Ge1 In1 S1 in R-3m was studied in hybrid DFT (HSE06), where its calculated direct gap Eg,dir equals 1.045 eV.
Hf1 Lu3 Pt4 Sn4 in I-42m was studied in DFT (r2SCAN), where its enthalpy of formation equals -1.1 eV/atom.